Computed values

a-Zn-Ge-W-In-O (cation ratio Zn:Ge:W:In = 44:30:20:6)
functional: r2SCAN+rVV10
remark: a learned potential made the glass
vibrational entropy at 300 K: 2.60 k_B per atom
zero-point energy per atom: 70.0 meV atom⁻¹

AgCuNi2F8 (Cmmm)
functional: r2SCAN+U
energy above hull (E_hull): 45 meV atom⁻¹
density of states at the Fermi level: 0.34 per eV per atom
Sommerfeld parameter γ from the bare DOS at EF: 9.5 mJ/(mol K²)
crystallographic density Dx: 5.07 g cm⁻³

SrHfF6 (P2_1/c)
functional: r2SCAN
S_vib(50 K): 28.0 J/(mol K)
S_vib(100 K): 77.6 J/(mol K)
S_vib(200 K): 161.6 J/(mol K)
S_vib(298 K): 225.6 J/(mol K)
S_vib(600 K): 353.6 J/(mol K)
S_vib(1000 K): 452.8 J/(mol K)

CaIrP (Pmc21)
functional: r2SCAN
energy above hull (E_hull): 60 meV atom⁻¹
atomisation energy per atom: 5.27 eV atom⁻¹
density of states at the Fermi level: 0.51 per eV per atom
Sommerfeld parameter γ from the bare DOS at EF: 3.57 mJ/(mol K²)
crystallographic density Dx: 7.52 g cm⁻³
E_form (SOC): -1.062 eV atom⁻¹

T′-phase La2CuO4
functional: r2SCAN
Cv (T = 50 K): 25.9 J/(mol K)
Cv (T = 100 K): 72.1 J/(mol K)
Cv (T = 200 K): 126.7 J/(mol K)
Cv (T = 298 K): 149.1 J/(mol K)
Cv (T = 600 K): 167.3 J/(mol K)
Cv (T = 1000 K): 172.2 J/(mol K)

Fe4O5 (Cmcm)
functional: harmonic phonons (r2SCAN+U, with PBEsol+U's Born charges)
upper limit over lower limit of the lowest-frequency gap in the r2SCAN+U phonon spectrum (set to 1 without a gap): 1
phonon zero-point energy EZP from r2SCAN with a Hubbard U correction: 59.9 meV atom⁻¹
phonon entropy at 298 K calculated with r²SCAN+U: 176.4 J/(mol K)
vibrational heat capacity Cv at 298 K from r2SCAN+U harmonic phonons: 180.9 J/(mol K)
volumetric specific heat at 298 K from r2SCAN+U harmonic phonons: 3.321 MJ/(m³·K)

double perovskite Sr2CoNbO6 (Fm-3m), temperature: 300
functional: self-consistent phonons (a learned potential corrected by r2SCAN+U, on DFT's structure as the potential relaxed it when warm)
phonon entropy Sph(300 K) within SCPH (MLFF corrected to r2SCAN+U): 199 J/(mol K)
dynamical stabilization temperature from SCPH with an r2SCAN+U-corrected potential: 0.0 K
SCPH anharmonicity parameter σ at T = 300 K with an r2SCAN+U-corrected interatomic potential and no zero-point fluctuations: 0.16

Y5AsP4 (Immm)
functional: r2SCAN
energy above hull (E_hull): 3 meV atom⁻¹
atomisation energy per atom: 5.56 eV atom⁻¹
density of states at the Fermi level: 0.07 per eV per atom
Sommerfeld parameter γ from the bare DOS at EF: 1.8 mJ/(mol K²)
crystallographic density Dx: 4.59 g cm⁻³

Cu4AgAu7 (P-1)
functional: r2SCAN
energy above hull (E_hull): 38 meV atom⁻¹
atomisation energy per atom: 3.55 eV atom⁻¹
density of states at the Fermi level: 0.26 per eV per atom
Sommerfeld parameter γ from the bare DOS at EF: 7.3 mJ/(mol K²)
crystallographic density Dx: 15.37 g cm⁻³
E_form (SOC): -0.026 eV atom⁻¹

GaGeF7 (Imma)
functional: a learned potential, harmonic, on a structure that the potential relaxed and DFT didn't
upper edge divided by lower edge of the lowest-frequency gap in the phonon spectrum computed with a machine-learning force field (1 without a gap): 1.01
zero-point vibrational energy (ZPVE) from a machine-learning interatomic potential: 63.3 meV atom⁻¹
vibrational entropy at 298 K from a machine-learning potential: 189.0 J/(mol K)

Ta2Mn3Al (Cmmm), +2.4% biaxial strain in the (001) plane, other dimensions held
functional: PBEsol+DMFT
Sommerfeld coefficient γ: 37.284 mJ/(mol K²)

Y3Ni2Si3 (Cmcm)
functional: r2SCAN
energy above hull (E_hull): 11 meV atom⁻¹
atomisation energy per atom: 5.31 eV atom⁻¹
density of states at the Fermi level: 0.31 per eV per atom
Sommerfeld parameter γ from the bare DOS at EF: 5.84 mJ/(mol K²)
crystallographic density Dx: 5.34 g cm⁻³

Hf3ZrBN3 (Pm-3m)
functional: r2SCAN
energy above hull (E_hull): 8 meV atom⁻¹
atomisation energy per atom: 7.35 eV atom⁻¹
density of states at the Fermi level: 0.26 per eV per atom
Sommerfeld parameter γ from the bare DOS at EF: 4.96 mJ/(mol K²)
crystallographic density Dx: 11.53 g cm⁻³
E_form (SOC): -1.678 eV atom⁻¹

η-W6Co6C
functional: r2SCAN
equilibrium volume at 300 K: 12.51 Å³/atom
density at 300 K: 15.00 g cm⁻³
static bulk modulus: 290 GPa
bulk modulus (0 K): 287 GPa
bulk modulus (300 K): 282 GPa
heat capacity at constant pressure (T = 300 K): 303 J/(mol K)

YRu3Ni2 (P6/mmm)
functional: PBEsol+DMFT
Sommerfeld coefficient γ: 16.404 mJ/(mol K²)

La2AuAl6Ge4 (R-3m)
functional: r2SCAN
energy above hull (E_hull): 0.0 meV atom⁻¹
atomisation energy per atom: 4.27 eV atom⁻¹
density of states at the Fermi level: 0.25 per eV per atom
Sommerfeld parameter γ from the bare DOS at EF: 7.7 mJ/(mol K²)
crystallographic density Dx: 5.52 g cm⁻³
E_form (SOC): -0.560 eV atom⁻¹

Sc2GeSe (R-3m)
functional: a learned potential, harmonic, at constant volume, without any electrons' part, on a structure that the potential relaxed and DFT didn't
lattice specific heat Cv at 298 K (harmonic phonons, ML potential): 93.2 J/(mol K)

CaZnGa (C2/m)
functional: r2SCAN
energy above hull (E_hull): 8 meV atom⁻¹
atomisation energy per atom: 2.61 eV atom⁻¹
density of states at the Fermi level: 0.38 per eV per atom
Sommerfeld parameter γ from the bare DOS at EF: 2.70 mJ/(mol K²)
crystallographic density Dx: 4.68 g cm⁻³

Y2ReC2 (Pnma)
functional: r2SCAN
energy above hull (E_hull): 0.0 meV atom⁻¹
atomisation energy per atom: 6.75 eV atom⁻¹
density of states at the Fermi level: 0.38 per eV per atom
Sommerfeld parameter γ from the bare DOS at EF: 4.50 mJ/(mol K²)
crystallographic density Dx: 7.75 g cm⁻³
E_form (SOC): -0.539 eV atom⁻¹

Sr2Mg6Ga3 (P-62m)
functional: r2SCAN
energy above hull (E_hull): 71 meV atom⁻¹
atomisation energy per atom: 2.25 eV atom⁻¹
density of states at the Fermi level: 0.57 per eV per atom
Sommerfeld parameter γ from the bare DOS at EF: 14.7 mJ/(mol K²)
crystallographic density Dx: 3.10 g cm⁻³

Ca6Ag5Au (Cmmm)
functional: r2SCAN
energy above hull (E_hull): 28 meV atom⁻¹
atomisation energy per atom: 2.89 eV atom⁻¹
density of states at the Fermi level: 0.80 per eV per atom
Sommerfeld parameter γ from the bare DOS at EF: 22.6 mJ/(mol K²)
crystallographic density Dx: 5.47 g cm⁻³
E_form (SOC): -0.372 eV atom⁻¹

Zr3Ru2 (P4/mmm)
functional: r2SCAN
energy above hull (E_hull): 12 meV atom⁻¹
atomisation energy per atom: 6.50 eV atom⁻¹
density of states at the Fermi level: 0.38 per eV per atom
Sommerfeld parameter γ from the bare DOS at EF: 4.55 mJ/(mol K²)
crystallographic density Dx: 8.58 g cm⁻³

FeSi64 (P-43m)
functional: r2SCAN
S_vib(50 K): 46 J/(mol K)
S_vib(100 K): 254 J/(mol K)
S_vib(200 K): 774 J/(mol K)
S_vib(298 K): 1235 J/(mol K)
S_vib(600 K): 2236 J/(mol K)
S_vib(1000 K): 3029 J/(mol K)

LiCuO2 (I4_1/amd)
functional: r2SCAN+U+rVV10, quasi-harmonic to first order, at constant pressure, with the electrons' part, if any
Cp(300 K) from r2SCAN+U: 78.4 J/(mol K)